* K2Na8O5 (I4/m): r2SCAN meta-GGA conventional cell volume 462.0 Å³, number of formula units Z 2
* L12 VPd3: BEEF-vdW conventional cell volume (4 atoms) 60.53 Å³